Computed values

trigonal NbNi2Pt6 (#162) by PBE → volume of the unit cell (9 atoms) 133.7 Å³
Pd2AgCu2In (P-6m2) by SevenNet-l3i5 (machine-learned potential) → unit cell volume (6 atoms) 93.57 Å³
rhombohedral Ca4HgPb2 (#166) by PBEsol+D3(BJ) → conventional cell volume (hexagonal axes, 21 atoms) 609.7 Å³, volume per atom 29.03 Å³
trigonal Ir2MgSn2 (#164) by HSE06 → volume of the unit cell (5 atoms) 93.16 Å³, volume per atom 18.63 Å³
cubic SSe7Zn8 (#216) by HSE06 → cell volume V 1455 Å³, number of formula units Z 4, volume per atom 22.74 Å³
rhombohedral S36W19 (#146) by r2SCAN+rVV10 → volume of the unit cell (hexagonal axes, 165 atoms) 3044 Å³
hexagonal vanadium digermanide (VGe2) (#180) by r2SCAN → unit cell volume 130.1 Å³, number of formula units Z 3
tetragonal Cr2GdGe2 (#139) by r2SCAN → conventional cell volume (10 atoms) 183.1 Å³
monoclinic GePdPtSi (#6) by r2SCAN → unit cell volume (Z = 2) 125.0 Å³, volume per atom 15.63 Å³
monoclinic CoGaGeO5 (#14) by r2SCAN+U → volume of the unit cell (64 atoms) 643.2 Å³
CoAg3 (Pmm2) by EAM (force field) → unit cell volume 62.89 Å³, number of atoms in the cell 4, volume per atom 15.72 Å³
tetragonal NZr2 (#136) by r2SCAN → unit-cell volume 96.84 Å³, number of formula units Z 2
orthorhombic BaCuLuSe3 (#63) by r2SCAN → unit cell volume (24 atoms) 606.7 Å³, volume per atom 25.28 Å³
Ca2SiO4 (P212121) by r2SCAN → cell volume 350.6 Å³, number of formula units Z 4
TiTcB4 (Immm) by r2SCAN → volume of the unit cell 101.4 Å³, number of atoms in the cell 12
Ca2ZnWO6 (Fm-3m) by PBEsol → unit-cell volume (Z = 4) 480.7 Å³, volume per atom 12.02 Å³
monoclinic KLiSi2 (#15) by r2SCAN → unit cell volume 832.6 Å³, number of formula units Z 8
trigonal zinc silicon nitride (ZnSiN2) (#156) by LDA → volume of the unit cell (4 atoms) 40.72 Å³
NiFeSe2 (P4/nmm) by r2SCAN → cell volume V 165.8 Å³, number of formula units Z 2, volume per atom 20.73 Å³
monoclinic Ge2MoSi4W2 (#5) by PBE → conventional cell volume (18 atoms) 255.7 Å³, volume per atom 14.21 Å³
trigonal CuSn6Ti10 (#162) by r2SCAN → volume of the unit cell 315.5 Å³, number of formula units Z 1
PbFeO3 (Pm-3m) by HSE06 → conventional cell volume (Z = 1) 57.93 Å³
Ca2GaAlO5 (Pnma) by HSE06 → volume of the conventional unit cell 424.4 Å³, number of atoms in the cell 36
tetragonal BBeW3 (#129) by PBE → unit cell volume 121.9 Å³, number of formula units Z 2, volume per atom 12.19 Å³